First-principles data

r2SCAN+rVV10 run on VTeF (P2/m) finished: volume per atom = 19.2 Å^3/atom
r2SCAN + spin-orbit coupling run on Na2PdRh2Se6 (C2/m) finished: r2SCAN E_g w/ SOC = 0.58 eV